Computed values

With r2SCAN, we obtain for KGaW6Te6 [P-6] a total spin moment of 0.00 μB per formula unit.

With r2SCAN+rVV10, we obtain for TcReTlO8 [No. 2] a total spin moment of 0.00 μB per formula unit.